Calculated properties

At the r²SCAN level, the SrLaPd4In2 (10-10) surface (P-6m2) (SrPd2 termination above LaPd2 and, on the other side, 2 In termination above LaPd2) shows a mean specific surface energy of 1.08 J m-2 and a mean direction-averaged surface stress (tensile positive) of 0.9 N/m.